Simulation summary

Q: What does PET-OMat-S (machine-learned potential) give for Sr2AgAuP2 (P-6m2)?
A: The unit cell volume is 142.0 Å³, the number of atoms in the cell is 6 and the volume per atom is 23.66 Å³.

Q: What does SevenNet-0 (machine-learned potential) give for Fe2CoNi3B6 (Amm2)?
A: The unit cell volume is 191.3 Å³ and the number of formula units Z is 2.

Task: estimate the PBEsol result for hcp Ir (P63/mmc).
Answer: unit cell volume 28.22 Å³ and number of atoms in the cell 2

Task: estimate the r²SCAN+rVV10 result for AuIn2Bi (P-3m1).
Answer: unit cell volume 209.8 Å³ and number of atoms in the cell 8

Task: estimate the r2SCAN result for Na2Ni3 (C2/m) (remark: doubtful).
Answer: unit cell volume (10 atoms) 170.8 Å³

Q: What does r²SCAN+rVV10 give for NaSc3(H2PO3)6(HPO3)2 (P-1)?
A: The unit cell volume (50 atoms) is 556.5 Å³.

Q: What does r2SCAN give for HfMo2CrN4 (P3m1)?
A: The unit cell volume (Z = 1) is 82.04 Å³ and the volume per atom is 10.25 Å³.

Q: What does PBEsol give for barium molybdate (P21/m)?
A: The unit cell volume is 202.8 Å³ and the number of atoms in the cell is 12.